Calculated properties

Compound; Space group; System; Method; Remark; Result
ordered Ga0.4Al0.6P; C2, #5; (100) facet, 4.3 Å film; HSE06 hybrid DFT; -; computed energy gap 1.74 eV
CaGa4O7; Pmn21; -; r2SCAN meta-GGA; -; constant-volume specific heat capacity at 298 K 0.519 J g⁻¹ K⁻¹
Ca2ScAgTe4; P2/m, #10; -; DFT (PBEsol); -; bulk modulus 50 GPa
ordered Hf0.25Zr0.75O2; I-42m, #121; Va(O) center, site 8i at 0.25 0.25 0.1; r2SCAN with HSE06 band edges; further charges may be stable; "E_ZPL (hole capture, initial charge 0) 4.45 eV; reorganization energy for hole capture by the q = 0 defect 1.08 eV; average phonon energy for hole capture in charge state 0 48 meV; lower-bound estimate of the Huang–Rhys parameter S for hole trapping in charge state 0 22.6; classical barrier for nonradiative hole capture in charge state 0 2.64 eV; emission peak energy for radiative hole capture in charge state 0 3.37 eV"
PdAl5; I4/mcm; Cd substituting for Al (9-fold site), 1 in 40; HSE06 hybrid DFT; -; density of states N(E) averaged over approximately E_F ± 0.4 eV 0.229 states/eV per atom
ordered In0.2Sc0.2Al0.6N; R3m, #160; +2.4% uniaxial strain along [0001]; r2SCAN meta-GGA; -; average transverse strain -0.480 %
SrAgScSe3; P21/m, #11; at 300 K; r2SCAN meta-GGA; -; "κ_ph 1.2 W/mK; monoisotopic lattice thermal conductivity 1.2 W/mK; lattice thermal conductivity κ_L for 100 nm grains 0.90 W/mK; phonon thermal diffusivity 0.72 mm²/s; volumetric heat capacity at constant volume 1.63 MJ/(m³ K); heat-capacity-weighted mean anharmonic linewidth relative to frequency (%) 4.6"
Tl2HgSn3Br8; R3m; -; r2SCAN+rVV10; -; "distance between the nearest tin and bromine atoms 2.85 angstrom; distance between the nearest thallium and bromine atoms 3.06 angstrom; distance between the nearest mercury and bromine atoms 3.35 angstrom"